DFT results

Calculations on tetragonal Cu1 Rh9 Ta2 (space group P4/mmm, #123) with r2SCAN yield a unscreened plasma energy of free electrons of 4.88 eV, a least unscreened plasma energy over polarisations of 4.08 eV, a lowest plasmon of 10.04 eV, a plasmonic quality −ε1/ε2 at 633 nm of 0.18, a sunlight absorbed by an opaque piece of 32 % and a daylight through a 10 nm film of 14 %.